Simulation summary

When orthorhombic TaTiN₂ (#38) is calculated with MACE-MPA-0 (machine-learned potential), the volume of the conventional unit cell (24 atoms) is 248.2 Å³.
We ran MACE-MPA-0 (machine-learned potential) on cubic Fe (#225) and found that its volume of the conventional unit cell (4 atoms) is 41.18 Å³ and its volume per atom is 10.30 Å³.
When La3Mg3IrIn2 (P-62m) is calculated with r²SCAN, the volume of the conventional unit cell is 242.5 Å³ and the number of formula units Z is 1.
When orthorhombic CrNi₂ (#69) is calculated with GGA-PBEsol, the volume of the conventional unit cell is 127.4 Å³ and the number of atoms in the cell is 12.
When tetragonal La₂Ir₃PtGa₄ (#115) is calculated with r²SCAN, the volume of the conventional unit cell (Z = 1) is 189.9 Å³.
We ran r²SCAN+rVV10 on tetragonal Ca₈Bi₄H₂O (#139) and found that its volume of the conventional unit cell (Z = 2) is 742.2 Å³ and its volume per atom is 24.74 Å³.
When monoclinic RbK₂AcCl₆ (#14) is calculated with r²SCAN+rVV10, the volume of the conventional unit cell (20 atoms) is 679.4 Å³ and the volume per atom is 33.97 Å³.
We ran HSE on VZnAl2 (I-4m2) and found that its volume of the conventional unit cell is 114.2 Å³ and its number of atoms in the cell is 8.
When BeSi4O9 (C2) is calculated with HSE, the volume of the conventional unit cell (56 atoms) is 748.2 Å³ and the volume per atom is 13.36 Å³.
When Li2RuO3 (Immm) is calculated with r²SCAN, the volume of the conventional unit cell is 104.1 Å³, the number of formula units Z is 2 and the volume per atom is 8.671 Å³.
When cubic perovskite CaSnO₃ is calculated with vdW-DF2, the volume of the conventional unit cell (Z = 1) is 71.78 Å³ and the volume per atom is 14.36 Å³.
We ran DFT-LDA on In3GaTeSe3 (Cm) and found that its volume of the conventional unit cell is 458.5 Å³, its number of formula units Z is 2 and its volume per atom is 28.66 Å³.
When trigonal Ag₂HfCl₆ (#162) is calculated with r²SCAN+D3(BJ), the volume of the conventional unit cell (Z = 1) is 227.5 Å³.
We ran r²SCAN on orthorhombic ZnGa₂TiO₆ (#24) and found that its volume of the conventional unit cell is 860.8 Å³ and its number of atoms in the cell is 80.
We ran r²SCAN+rVV10 on Cs3In2P3 (P21/m) and found that its volume of the conventional unit cell is 527.4 Å³, its number of formula units Z is 2 and its volume per atom is 32.96 Å³.
When Cd3HgZn4Se8 (R3m) is calculated with PET-OMat-S (machine-learned potential), the volume of the conventional unit cell (hexagonal axes) is 1287 Å³, the number of formula units Z is 3 and the volume per atom is 26.80 Å³.
When tetragonal Ta₃Si₄ (#139) is calculated with PET-OMat-S (machine-learned potential), the volume of the conventional unit cell (14 atoms) is 215.1 Å³ and the volume per atom is 15.36 Å³.
When tetragonal NiSe (#129) is calculated with r²SCAN, the volume of the conventional unit cell (4 atoms) is 74.16 Å³.
When Sc2AlInN4 (C2) is calculated with GGA-PBEsol, the volume of the conventional unit cell is 348.8 Å³ and the number of formula units Z is 4.
We ran rMS-RPBEl on TiZrMoIr (F-43m) and found that its volume of the conventional unit cell (16 atoms) is 263.5 Å³ and its volume per atom is 16.47 Å³.
We ran r²SCAN on tetragonal Ag₄VO₄ (#82) and found that its volume of the conventional unit cell (Z = 2) is 265.7 Å³.
When trigonal TlIrTe₂ (#164) is calculated with optB88-vdW, the volume of the conventional unit cell (Z = 1) is 115.6 Å³.
We ran r²SCAN on trigonal Ni₃Cu₂Sb₆ (#164) and found that its volume of the conventional unit cell is 208.7 Å³ and its number of formula units Z is 1.
We ran rVV10 on cubic In₃VSe₄ (#217) and found that its volume of the conventional unit cell is 462.4 Å³ and its number of atoms in the cell is 16.
When orthorhombic NbRu₃Al₂ (#65) is calculated with GGA-PBEsol, the volume of the conventional unit cell (12 atoms) is 167.6 Å³ and the volume per atom is 13.97 Å³.
We ran GGA-PBE on monoclinic In₂Al₂AsPSb₂ (#6) and found that its volume of the conventional unit cell (8 atoms) is 230.9 Å³ and its volume per atom is 28.87 Å³.
We ran HSEsol on triclinic Zn₁₆Ge₁₅BiSb₃₁Po (#1) and found that its volume of the conventional unit cell is 1812 Å³ and its number of atoms in the cell is 64.
When trigonal LiYAl₄ (#164) is calculated with SCAN, the volume of the conventional unit cell (12 atoms) is 230.1 Å³ and the volume per atom is 19.18 Å³.
When Cu2ZnSnS4 (I-42m) is calculated with HSE, the volume of the conventional unit cell is 322.9 Å³ and the number of atoms in the cell is 16.
When Al5PAs3Sb (R3m) is calculated with PET-OMat-S (machine-learned potential), the volume of the conventional unit cell (hexagonal axes, 30 atoms) is 726.3 Å³.
We ran PET-MAD-S 1.6 (machine-learned potential) on monoclinic ScGa₂Al₃N₆ (#8) and found that its volume of the conventional unit cell is 273.3 Å³ and its number of formula units Z is 2.
When NiPtAl (Pnma) is calculated with EAM (force field) (remark: doubtful: it relaxed to a cell whose proportions differ from the given one's by over 8%), the volume of the conventional unit cell (12 atoms) is 164.1 Å³.